Computed values

1. tetragonal ZrCo2Sn (No. 139): PBEsol+DMFT electronic specific heat coefficient 28.600 mJ/(mol K²)
2. orthorhombic BaBi2F11 (No. 72): DFT-r2SCAN atomisation energy per atom 3.69 eV/atom, total DOS at the Fermi energy 0.25 per eV per atom, bare linear specific-heat coefficient γ_b 8.1 mJ/(mol K²), calculated density 4.88 g/cm³, formation energy per atom including spin-orbit coupling -2.452 eV/atom
3. trigonal Nb3Fe8Ir (No. 156): DFT-r2SCAN energy above the convex hull 94 meV per atom, atomisation energy per atom 5.38 eV/atom, total DOS at the Fermi energy 1.04 per eV per atom, bare linear specific-heat coefficient γ_b 29.4 mJ/(mol K²), calculated density 9.52 g/cm³, formation energy per atom including spin-orbit coupling -0.071 eV/atom
4. tetragonal LaAu6Al (No. 123): DFT-r2SCAN energy above the convex hull 73 meV per atom, atomisation energy per atom 3.98 eV/atom, total DOS at the Fermi energy 0.34 per eV per atom, bare linear specific-heat coefficient γ_b 6.32 mJ/(mol K²), calculated density 13.54 g/cm³, formation energy per atom including spin-orbit coupling -0.483 eV/atom
5. hexagonal Ti6CoSe2(10-10) surface (No. 189), 17.8-Å-thick slab: PBEsol+DMFT electronic specific heat coefficient 37.548 mJ/(mol K²)
6. tetragonal CaRuC (No. 129), pressurized to 1.5 GPa: PBEsol+DMFT electronic specific heat coefficient 3.666 mJ/(mol K²)
7. half-Heusler ScRhTe: DFT-r2SCAN vibrational entropy S_vib at T = 50 K 8.1 J/(mol K), vibrational entropy S_vib at T = 100 K 31.5 J/(mol K), vibrational entropy S_vib at T = 200 K 71.7 J/(mol K), vibrational entropy S_vib at T = 298 K 99.0 J/(mol K), vibrational entropy S_vib at T = 600 K 149.7 J/(mol K), vibrational entropy S_vib at T = 1000 K 187.5 J/(mol K)
8. monoclinic La3CoPt (No. 14): DFT-r2SCAN energy above the convex hull 95 meV per atom, atomisation energy per atom 4.93 eV/atom, total DOS at the Fermi energy 0.75 per eV per atom, bare linear specific-heat coefficient γ_b 8.85 mJ/(mol K²), calculated density 8.47 g/cm³, formation energy per atom including spin-orbit coupling -0.477 eV/atom
9. orthorhombic Sc5Rh6Sn (No. 65): DFT-r2SCAN energy above the convex hull 11 meV per atom, atomisation energy per atom 5.69 eV/atom, total DOS at the Fermi energy 0.42 per eV per atom, bare linear specific-heat coefficient γ_b 11.8 mJ/(mol K²), calculated density 8.06 g/cm³, formation energy per atom including spin-orbit coupling -1.016 eV/atom
10. monoclinic La2Mn2Si2C (No. 12): DFT-r2SCAN energy above the convex hull 30 meV per atom, atomisation energy per atom 5.01 eV/atom, total DOS at the Fermi energy 0.47 per eV per atom, bare linear specific-heat coefficient γ_b 7.84 mJ/(mol K²), calculated density 5.69 g/cm³
11. rhombohedral BaHfP2 (No. 166): DFT-r2SCAN energy above the convex hull 17 meV per atom, atomisation energy per atom 5.11 eV/atom, total DOS at the Fermi energy 0.12 per eV per atom, bare linear specific-heat coefficient γ_b 1.12 mJ/(mol K²), calculated density 6.38 g/cm³, formation energy per atom including spin-orbit coupling -1.320 eV/atom
12. cubic MgTaCo4 (No. 216): DFT-r2SCAN energy above the convex hull 46 meV per atom, atomisation energy per atom 4.79 eV/atom, total DOS at the Fermi energy 0.99 per eV per atom, bare linear specific-heat coefficient γ_b 13.98 mJ/(mol K²), calculated density 9.59 g/cm³, formation energy per atom including spin-orbit coupling -0.025 eV/atom